Calculated properties

[PET-OMat-S (machine-learned potential)] Ta2NbVGe2 (No. 156): conventional cell volume (Z = 2) = 211.2 Å³
[GGA-PBEsol] MoCuAl10 (R-3): conventional cell volume (hexagonal axes) = 552.5 Å³, number of formula units Z = 3, volume per atom = 15.35 Å³